Calculated properties

rhombohedral ordered Cd0.25Zn0.75S0.75Se0.25 (R3m, No. 160) | r2SCAN | lowest zone-center optical phonon frequency (negative if imaginary) 41.57 1/cm | one-third of the trace of the high-frequency dielectric tensor 5.682 | static refractive index n(0) averaged over directions 2.384
cubic barium zirconate, uniaxially strained by -1% along [001] | PBEsol | lowest zone-center optical phonon frequency (negative if imaginary) 85.26 1/cm | one-third of the trace of the high-frequency dielectric tensor 4.935 | static refractive index n(0) averaged over directions 2.221 | optical birefringence (extraordinary minus ordinary) 0.005 [lab value: unstrained BaZrO3 (Pm-3m): electronic permittivity 4]